First-principles data

compound  space group  functional  remark  magnetic moment [μB/formula unit]
europium disilicide  No. 164  DFT (r2SCAN)  -  0.00
Mn2Al3Si3O11(OH)3  P21/m  revPBE+D3  D3 may have made this false; in its own antiferromagnetic order  0.00
Ag₄MgNi₄  No. 139  DFT (r2SCAN)  another spin order may be lower  1.85
PtPb2Bi2  P4bm  r2SCAN+rVV10  -  0.00
InMo₂N₅Th  No. 123  DFT (r2SCAN)  the magnetic order is undecided  0.00
NbCuB  Cmcm  DFT (r2SCAN)  -  0.00
O₁₇Ti₉  No. 8  DFT (r2SCAN)  the magnetic order is undecided  0.08
GaInNa₂O₄  No. 82  hybrid DFT (HSE06)  -  0.00
Ag₃CrO₆V₂  No. 12  PBE+U  -  0.00
α-Ir₂PrSi₂  -  DFT (r2SCAN)  4f moments left out  0.00
Mg2Bi  P-3m1  DFT (r2SCAN)  -  0.00
Ba3AlN3  P-1  hybrid DFT (HSE06)  -  0.00
F₆NaRu  No. 5  DFT (PBEsol)  another spin order may be lower  3.00
MnNiTe  No. 160  DFT (r2SCAN)  -  0.00
GdRh₂Si₂  No. 139  DFT (r2SCAN)  -  0.00
manganese carbodiimide  No. 166  PBEsol+SOC  -  0.00
HfSnO3  R-3  vdW-DF-cx  -  0.00
Ga₂InLi₂  No. 166  DFT (PBE)  -  0.00
MnO₆RuSr₂  No. 124  hybrid DFT (HSE06)  other calculations of this phase find no net moment  5.78
FeMn₃Pt₃  No. 1  DFT (r2SCAN)  -  0.00
In₈Te₁₆Y₇Zn  No. 8  HSEsol  -  0.00
AuCsS₃Si  No. 12  r2SCAN+rVV10  -  0.00
CaNiOs3Sb12  R-3  DFT (r2SCAN)  -  0.00
Hf₂Pt₃TiZn₃  No. 63  DFT (PBEsol)  -  0.00
YFe5Al7  Imm2  DFT (PBE)  -  8.42
B2 MnNi  No. 221  DFT-LDA  -  4.31
GaNi₆Si  No. 123  DFT (PBEsol)  -  0.78
AsRhSe  No. 33  r2SCAN+rVV10  -  0.00
Co₄Cu₂Ni₃Pt₃  No. 139  PBEsol+SOC  another spin order may be lower  9.79
Ni3Sb2Se  Cmcm  r2SCAN+rVV10  -  0.00
Al₅Ca₂F₁₉  No. 11  DFT (r2SCAN)  -  0.00
Sr3V(BO3)3  R-3  r2SCAN+U  -  2.00